{"compound": "hexagonal BN2O4Rb2Y3", "space_group": "No. 194", "method": "r²SCAN", "magnetic moment per atom [Bohr magnetons per atom]": 0.0}
{"compound": "triclinic CaO3V", "space_group": "No. 2", "system": "(010) surface, O-terminated, with VO beneath", "method": "r2SCAN+U", "position of filled surface states above the valence band edge [eV]": 0.32, "isotropic surface stress f (tensile positive) [N/m]": -1.0}